Zn2InGaAl2O8 [#12] / DFT (PBEsol) / average distance between In and its 6 nearest neighbours: 2.129 Å / average distance between Ga and its 6 nearest neighbours: 2.003 Å